DFT results

With HSE06 + SOC, we obtain for electron transport in monoclinic MgCu$_{2}$SiTeSe$_{3}$ (space group Cm, monoclinic) a Seebeck coefficient at 900 K (doping 1e+18 per cm³) of -458 μV/K, a Seebeck coefficient at 900 K (doping 1e+19 per cm³) of -271 μV/K and a Seebeck coefficient at 900 K (doping 1e+20 per cm³) of -144 μV/K.